DFT results

1. 2H-tungsten(IV) telluride: r²SCAN+D4 total magnetic moment 0.00 μB per formula unit
2. tetragonal KTlVCl4 [I4mm, No. 107]: r²SCAN+U+rVV10 net moment 0.00 μB per formula unit
3. orthorhombic Mn2SiSe4 [Cmmm, No. 65]: HSE06 total magnetic moment per formula unit 0.00 μB
4. CoTi [Pm-3m]: AM05 (remark: doubtful) magnetic moment 0.00 μB/formula unit
5. monoclinic Sn2VMn3O8 [C2/m, No. 12]: r²SCAN (remark: another spin order may be lower) magnetic moment 2.76 μB/formula unit
6. monoclinic CuNi2Sb2O6(OH)4 [P21/c, No. 14]: r²SCAN total magnetic moment 0.00 μB/formula unit
7. chalcopyrite CdGeP2 [I-42d]: r²SCAN+rVV10 net magnetic moment per formula unit 0.00 μB
8. GaZr2NS2 [P-3m1]: r²SCAN magnetic moment 0.00 μB/formula unit
9. hexagonal BaEuRu4Al6 [P6/mmm, No. 191]: PBEsol (remark: another spin order may be lower) net magnetic moment 7.43 μB per formula unit
10. orthorhombic CrCo3Ge2O8 [Imma, No. 74]: PBE+U (remark: another spin order may be lower) net moment per formula unit 12.00 μB
11. A15 Zr3Au [Pm-3n]: r²SCAN magnetic moment per formula unit 0.00 μB
12. orthorhombic CsScO2 [Cmce, No. 64]: PBE net magnetic moment per formula unit 0.00 μB